First-principles data

| Crystal | Space group | System | Method | Remark | Result |
|---|---|---|---|---|---|
| BaSiN2 | Cmce | interstitial Si | DD-RSH-CAM | further charges may be stable | trap level Et − Ev (4+/3+) 0.86 eV; trap depth Ec − Et (4+/3+) 3.94 eV; trap level Et − Ev (3+/2+) 1.28 eV; trap depth Ec − Et (3+/2+) 3.51 eV; trap level Et − Ev (2+/+) 1.73 eV; trap depth Ec − Et (2+/+) 3.07 eV |
| Cd3BeSe4 | P-43m, no. 215 | Li_Cd defect | r2SCAN+rVV10 with HSE06 band edges | further charges may be stable | trap level Et − Ev (0/−) 0.32 eV; trap depth Ec − Et (0/−) 1.80 eV |
| H-type lanthanum disilicate | - | V_La defect, Wyckoff position 2i (0.24, 0.72, 0.35) | HSE06 | further charges may be stable | trap level Et − Ev (2+/+) 0.84 eV; trap depth Ec − Et (2+/+) 6.04 eV; trap level Et − Ev (+/0) 1.56 eV; trap depth Ec − Et (+/0) 5.32 eV; trap level Et − Ev (0/3−) 1.69 eV; trap depth Ec − Et (0/3−) 5.19 eV |
| wollastonite (calcium metasilicate) | P-1, no. 2 | C_O defect, Wyckoff position 2i (0.27, 0.32, 0.28) | HSE06 | - | trap level Et − Ev (4+/3+) 1.05 eV; trap depth Ec − Et (4+/3+) 5.62 eV; trap level Et − Ev (+/0) 2.94 eV; trap depth Ec − Et (+/0) 3.72 eV; trap level Et − Ev (0/−) 3.86 eV; trap depth Ec − Et (0/−) 2.81 eV |
| zinc blende ZnTe | - | V_Te–V_Te pair | r²SCAN | v_Te–v_Te can rearrange into a lower defect | trap level Et − Ev (4+/2+) -0.13 eV; trap level Et − Ev (2+/0) 0.77 eV |
| Mg3SeS2 | Immm, no. 71 | Cl_S defect | HSE06 | further charges may be stable | trap level Et − Ev (+/0) 3.20 eV; trap depth Ec − Et (+/0) 0.02 eV |
| SrMg3SiN4 | I41/a, no. 88 | V_Sr defect | r2SCAN with HSE06 band edges | further charges may be stable | trap level Et − Ev (−/2−) 0.96 eV; trap depth Ec − Et (−/2−) 2.80 eV |
| pseudowollastonite-type barium germanate | C2/c, no. 15 | K_Ba defect, 4c site (0.25, 0.25, 0) | DD-RSH-CAM | further charges may be stable | trap level Et − Ev (0/−) 2.72 eV; trap depth Ec − Et (0/−) 5.02 eV |
| TmMoO4F | C2/m, no. 12 | N_O defect, on the 8j site with fractional coordinates 0.21, 0.31, 0.16 | DD-RSH-CAM | 4f levels left out | trap level Et − Ev (2+/+) 2.72 eV; trap depth Ec − Et (2+/+) 4.60 eV; trap level Et − Ev (+/0) 3.12 eV; trap depth Ec − Et (+/0) 4.20 eV; trap level Et − Ev (0/−) 4.04 eV; trap depth Ec − Et (0/−) 3.28 eV |
| Ca3AsCl3 | Pm-3m, no. 221 | C_As defect | r2SCAN+rVV10 with HSE06 band edges | - | trap level Et − Ev (+/0) 0.28 eV; trap depth Ec − Et (+/0) 2.45 eV; trap level Et − Ev (0/−) 1.12 eV; trap depth Ec − Et (0/−) 1.61 eV |
| 2H-MoSe2 | P63/mmc | interstitial Mo | r2SCAN+rVV10 with HSE06 band edges | further charges may be stable; The perfect crystal gains by a distortion that a defect or a carrier set off in another calculation, so it is probably unstable at 0 K, and these numbers are for the undistorted form | trap level Et − Ev (3+/2+) 0.12 eV; trap depth Ec − Et (3+/2+) 1.35 eV; trap level Et − Ev (2+/+) 0.77 eV; trap depth Ec − Et (2+/+) 0.71 eV |
| Cu2Al2TeSe3 | C2, no. 5 | F_Se defect, 4c site (0.25, 0.26, 0.75) | HSE06 | - | trap level Et − Ev (+/−) 1.48 eV; trap depth Ec − Et (+/−) 0.61 eV |